Calculated properties

formula & space group & theory & ρ [g cm⁻³] & average nearest-neighbor distance ⟨d$_{NN}$⟩ [Å] & a [Å] & cell length c [Å] & avg. NN distance at the N site (4 neighbors) [Å] \\
\hline
In3AlN4 & R3m & DFT-HSE06 & 6.263 & 2.048 & 3.413 & 33.71 & 2.098 \\